| Compound | Symmetry | Theory | Result |
|---|---|---|---|
| Bi3In12Sb | P4/mmm | r²SCAN+rVV10 | unit cell volume (16 atoms) 438.9 Å³ |
| ScIrPdIn | I-4m2 | LDA | unit cell volume (8 atoms) 129.7 Å³; volume per atom 16.21 Å³ |
| Co3Cu5 | P-6m2 | PBE | unit cell volume 100.9 Å³; number of formula units Z 1 |
| vacancy-ordered double perovskite Rb2SnBr6 | Fm-3m | PBEsol | unit cell volume (36 atoms) 1200 Å³ |
| SiC | P6_3/mmc | revTPSS | unit cell volume (Z = 2) 33.26 Å³; volume per atom 8.314 Å³ |
| NiZr5Sb3 | P6_3/mcm | r2SCAN | unit cell volume (18 atoms) 371.7 Å³ |
| AgLi2 | R3m | MACE-MPA-0 (machine-learned potential) | unit cell volume (hexagonal axes) 160.3 Å³; number of atoms in the cell 9 |
| Ba2ZrTiO6 | P4/mmm | PBEsol | unit cell volume 135.6 Å³; number of formula units Z 1 |
| SiSn | P-3m1 | GFN1-xTB (tight binding) | unit cell volume 105.4 Å³; number of formula units Z 2 |
| Bi2CdK2Rb2 | R-3m | MACE-MPA-0 (machine-learned potential) | unit cell volume (hexagonal axes) 1054 Å³; number of formula units Z 3 |
| YTh | Pm-3m | SevenNet-0 (machine-learned potential) | unit cell volume 64.19 Å³; number of atoms in the cell 2 |
| Au4Sc | P2_1/m | r2SCAN | unit cell volume 178.5 Å³; number of atoms in the cell 10 |
| γ-GaSe | R3m | PET-OMAD-S+D3(BJ) (machine-learned potential) | unit cell volume (hexagonal axes, Z = 6) 274.2 Å³; volume per atom 22.85 Å³ |
| PdPtW | Imm2 | MACE-MPA-0 (machine-learned potential) | unit cell volume 91.93 Å³; number of atoms in the cell 6; volume per atom 15.32 Å³ |
| Hg4Sc11B20 | P-3m1 | r2SCAN | unit cell volume 417.6 Å³; number of atoms in the cell 35 |
| Ni2Nb | Fd-3m | HSE12 | unit cell volume (24 atoms) 301.7 Å³; volume per atom 12.57 Å³ |
| GaFe6Ge | P4/mmm | HISS | unit cell volume 107.0 Å³; number of formula units Z 1 |
| V2O5 | P-1 | PBEsol | unit cell volume 180.9 Å³; number of atoms in the cell 14 |
| C2GeSi | R3m | PET-OMat-S (machine-learned potential) | unit cell volume (hexagonal axes) 135.8 Å³; number of formula units Z 3 |
| WIr5 | Cmmm | OFR2 | unit cell volume (12 atoms) 172.3 Å³ |
| Mo3WS8 | Pmm2 | PBE+D3(BJ) | unit cell volume 208.1 Å³; number of atoms in the cell 12 |
| AlGaCuO4 | P4_122 | r²SCAN+U | unit cell volume 273.0 Å³; number of atoms in the cell 28; volume per atom 9.750 Å³ |
| TaTi5C5 | C2/m | PBEsol | unit cell volume 242.0 Å³; number of formula units Z 2 |
| Ir2Ba2BGe2 | C2/m | r2SCAN | unit cell volume 328.8 Å³; number of atoms in the cell 14 |